Calculated properties

## tetragonal ordered Mg0.5Zn0.5S [I-42d, no. 122]
r2SCAN meta-GGA results
Mg RMS displacement per axis at 298 K: 0.107 Å
Zn RMS displacement per axis at 298 K: 0.107 Å
S RMS displacement per axis at 298 K: 0.097 Å